Calculated properties

According to r²SCAN, CrMn2Pt9 (space group P4/mmm) has a mean Bader basin volume V_Bader of Cr of 9.3 Å3, a mean Bader basin volume V_Bader of Mn of 9.6 Å3 and a mean Bader basin volume V_Bader of Pt of 16.7 Å3.